DFT results

| Crystal | Symmetry | Method | Remark | Result |
|---|---|---|---|---|
| Al4Cu2TaNb | C2 | r²SCAN | - | unit-cell volume (48 atoms) 721.1 Å³ |
| Fe2Se3O9 | P63/m | vdW-DF3-opt2 | - | cell volume 391.7 Å³; number of atoms in the cell 28 |
| PdMn | Pm-3m | PBEsol | not the ground state | volume of the unit cell 28.96 Å³; number of atoms in the cell 2 |
| Mg7Al | P-6m2 | PBEsol | - | volume of the unit cell 172.5 Å³; number of atoms in the cell 8 |
| AgS3 | Im-3m | PET-OMat-S (machine-learned potential) | - | conventional cell volume 139.6 Å³; number of atoms in the cell 8 |
| InAlCu2S4 | C2 | PET-OMAD-S (machine-learned potential) | - | conventional cell volume 309.8 Å³; number of atoms in the cell 16 |
| Ni6HfGe6 | P6/mmm | r²SCAN | - | unit cell volume 171.8 Å³; number of atoms in the cell 13; volume per atom 13.21 Å³ |
| Tl2BC2 | I4/mmm | PBE | - | unit cell volume 161.4 Å³; number of atoms in the cell 10; volume per atom 16.14 Å³ |
| anatase TiO2 | I41/amd | PBE | - | volume of the unit cell 140.4 Å³; number of formula units Z 4; volume per atom 11.70 Å³ |
| CuLuK2I6 | Fm-3m | PBEsol | - | unit-cell volume 1500 Å³; number of formula units Z 4 |
| KCaBe2B2O6F | P-31c | r²SCAN | - | volume of the conventional unit cell (26 atoms) 279.8 Å³; volume per atom 10.76 Å³ |
| Au2Mg3Ca | Pmc21 | r²SCAN | - | unit cell volume 258.4 Å³; number of atoms in the cell 12 |
| Zn3CdS2Te2 | P-4m2 | PBE | - | unit cell volume (8 atoms) 207.5 Å³ |
| BiSb5Te9 | Cm | r2SCAN+D3(BJ) | - | unit cell volume 993.5 Å³; number of formula units Z 2 |
| TiVO4 | P-421m | PBEsol | - | unit cell volume (Z = 2) 119.8 Å³ |
| CsRbHg2Cd4Te7 | Cmm2 | r²SCAN | - | unit cell volume 2249 Å³; number of formula units Z 4 |